With DFT-r2SCAN, we obtain for Ba3InAlGe2 (Imm2) a unit cell volume (Z = 2) of 466.8 Å³.